formula & space group & method & energy of formation [eV per atom] \\
\hline
Cu1 Mg3 Ni2 & Cmmm & hybrid DFT (HSE06) & -0.13 \\